compound  space group  method  450 nm reflectance [%]  550 nm reflectance [%]  633 nm reflectance [%]  650 nm reflectance [%]
Pd4Pt4Al  I4/mmm, no. 139  r2SCAN  64  69  73  74
Mg4Cu2Zn3  C2/m  r2SCAN  75  72  73  73
Zr6CuZn  Pm-3, no. 200  r2SCAN  63  63  67  67
LaPt2Cu  R-3m, no. 166  r2SCAN  53  55  57  58